## BaBr3FSn [P21/m, No. 11]
r2SCAN+rVV10 results
magnetic moment per atom: 0.00 Bohr magnetons per atom

## AuCd-type IrMo
DFT-PBE results
formation energy: -0.33 eV/atom

## AsSiW [P4/nmm, No. 129]
PET-OMAD-S (machine-learned potential) results
lowest zone-center optical phonon frequency (negative if imaginary): 106.0 cm⁻¹

## Cu2F8GdNa [I422, No. 97]
DFT-r2SCAN results
formation energy: -2.90 eV/atom

## La2NiAgSn2 [P3m1]
DFT-r2SCAN results
V/N: 25.4 A^3/atom

## In2AlSbAs2 [I-4m2]
DFT-PBEsol results
V/N: 28.2 A^3/atom

## CdF4V [I41md, No. 109]
DFT-r2SCAN results
density: 4.81 g cm⁻³
decomposition energy (negative if stable): 80 meV/atom
E_coh per atom: 4.28 eV/atom

## Ge3KO9Ta [P-6c2, No. 188]
r2SCAN+rVV10 results
density: 4.54 g cm⁻³
decomposition energy (negative if stable): 55 meV/atom
E_coh per atom: 5.60 eV/atom

## AsMg3N [Cmcm, No. 63]
r2SCAN+rVV10 results
magnetic moment per atom: 0.00 Bohr magnetons per atom

## stannite Cu2GeS4Zn [I-42m, No. 121]
B3LYP results
theoretical smallest valence-to-conduction band gap at the same k-point: 1.771 eV
expt.: band gap 2.25 eV (stannite, 300 K, direct)

## purple gold (Al2Au), biaxially strained by -0.8% in the (110) plane
PET-OMat-S (machine-learned potential) results
lowest zone-center optical phonon frequency (negative if imaginary): 203.0 cm⁻¹

## Al2PSb [P-4m2, No. 115], +1.2% uniaxial deformation along [110]
DFT (LDA) results
elastic strain energy: 0.796 meV/atom
applied uniaxial stress (σ > 0 for tension): 0.902 GPa